Calculated properties

B₂Co₂CuHo (space group Cmmm, orthorhombic); r²SCAN (remark: 4f levels left out); calculated VBM–CBM gap 0.0 eV
Ir₂LaTaTi (space group I-4m2, tetragonal); r²SCAN; average net Bader charge per La atom 1.50 e; average net Bader charge per Ti atom 1.39 e; average net Bader charge per Ta atom 1.14 e; average net Bader charge per Ir atom -2.02 e
In₂Se₄Te (space group I4/m, tetragonal), Se-on-In antisite; r2SCAN+rVV10 with HSE06 band edges (remark: further charges may be stable); (+1/0) defect level above the top of the valence band 0.71 eV; (+1/0) defect level below the bottom of the conduction band 1.34 eV; (0/-1) defect level above the top of the valence band 0.80 eV; (0/-1) defect level below the bottom of the conduction band 1.26 eV
AuCl₂F₂Tl (space group C2/c, monoclinic); r2SCAN + SOC; r²SCAN energy gap with spin-orbit interaction 1.63 eV
CrMo₂O₁₂Sc₂ (space group Fmm2, orthorhombic); r2SCAN+rVV10; bulk elastic modulus 32 GPa
anti-Ruddlesden-Popper OSb₂Sr₄; r2SCAN+rVV10 (remark: has imaginary modes; without LO-TO splitting); ω_max(Γ) 308 cm⁻¹
Br₂C₄K₂N₄Pt (space group P2₁/c, monoclinic); r²SCAN; G-modulus 8.0 GPa; modulus of elasticity in tension 20.2 GPa; Poisson's ratio 0.27; volumetric mass density 3.32 g/cm^3; B 13.4 GPa; elastic anisotropy index Aᵁ 1.0
AlCu₂Zn (space group P-3m1, trigonal); a learned potential, on a structure that the potential relaxed and DFT didn't; volume after relaxation with a machine-learning interatomic potential instead of DFT 13.72 Å3/atom; formation energy from a machine-learning potential on its own relaxed structure without DFT relaxation -0.127 eV atom⁻¹; MLP-predicted formation energy with respect to competing phases for a structure relaxed by the MLP only, without DFT 41 meV atom⁻¹
half-Heusler NbRuSb, Nb vacancy; r2SCAN with HSE06 band edges; (+1/-2) defect level above the top of the valence band 0.71 eV; (+1/-2) defect level below the bottom of the conduction band 0.31 eV; (-2/-3) defect level above the top of the valence band 0.80 eV; (-2/-3) defect level below the bottom of the conduction band 0.22 eV
Ni₃O₈V₂ (space group Cmce, orthorhombic), Pt substituting for vanadium, 1 in 4; r²SCAN; total magnetization of the cell 11 Bohr magnetons; largest atomic spin magnetic moment 1.602 Bohr magnetons
GaRu₂W (space group Fm-3m, cubic); GGA-PBEsol; heat of formation -0.1 eV atom⁻¹
C₃S₃Sc₄Ti₂ (space group C2/c, monoclinic); r²SCAN; Sc 3d projected DOS at the Fermi level (states/eV per Sc atom) 0.44; Ti 3d projected DOS at the Fermi level (states/eV per Ti atom) 0.85; C 2p projected DOS at the Fermi level (states/eV per C atom) 0.064; S 3p projected DOS at the Fermi level (states/eV per S atom) 0.047
PZr₃ (space group P4₂/n, tetragonal); r²SCAN; G-modulus 68.8 GPa; modulus of elasticity in tension 175 GPa; Poisson's ratio 0.27; volumetric mass density 6.41 g/cm^3; B 129 GPa; elastic anisotropy index Aᵁ 0.02
tilasite (AsCaFMgO₄); r²SCAN (remark: without LO-TO splitting); ω_max(Γ) 863 cm⁻¹
ZrNiAs2 (space group P4/nmm); r²SCAN; density of electronic states at ε_F 0.32 per eV per atom
AlNbPt (space group P6₃/mmc, hexagonal); r²SCAN; interband ε_2 at 0.5 eV 70; interband ε_2 at 0.75 eV 44; interband ε_2 at 1 eV 47; interband ε_2 at 1.25 eV 36; interband ε_2 at 1.5 eV 29; interband ε_2 at 2 eV 24
Ni20Al3B6 (space group Fm-3m); r²SCAN; square root of the per-axis mean-square displacement (MSD) of Ni at 298 K 0.065 Å; square root of the per-axis mean-square displacement (MSD) of Al at 298 K 0.080 Å; square root of the per-axis mean-square displacement (MSD) of B at 298 K 0.071 Å
NaHg2In2 (space group I4/mmm); r2SCAN+rVV10; magnetic moment 0.0 μB/atom
GaMgPdZn₂ (space group Cmcm, orthorhombic); r²SCAN; V_zz at the Mg nucleus -1.13 ×10²¹ V/m²; magnesium electric field gradient (EFG) asymmetry parameter 0.23; magnitude of the Mg quadrupole coupling constant 5.45 MHz; position of the highest-frequency peak in the magnesium NQR spectrum 1.62 MHz; V_zz at the Pd nucleus -2.70 ×10²¹ V/m²; palladium electric field gradient (EFG) asymmetry parameter 0.22
ScCoPdAl (space group F-43m), (110) surface, 8.7 Å film; mBEEF (remark: doubtful: it includes the strain energy of another functional's geometry); E_surf 1.6 J/m²
F₈GeSr₂ (space group C2/m, monoclinic); r2SCAN shifted to the HSE06 gap; static refractive index n(0) 1.43; electronic contribution to the dielectric constant 2.06; index of refraction n for 589 nm light 1.44; birefringence in the long-wavelength limit 0.021; optical anisotropy Δn (589 nm) 0.022; V-number 110
Bi₂La₃Te (space group Immm, orthorhombic); GGA-PBEsol; minimum optical phonon frequency ω_min at the Γ point (imaginary modes negative) 48.83 cm⁻¹
AgPu₃Rb₄S₈ (space group R-3m, rhombohedral); r2SCAN+rVV10; local magnetic moment on Ag -0.04 Bohr magnetons; local magnetic moment on Pu 4.31 Bohr magnetons
CrMg₆MnO₈ (space group P4/mmm, tetragonal); r2SCAN+U; interband ε_2 at 3 eV 0.17; interband ε_2 at 5 eV 0.32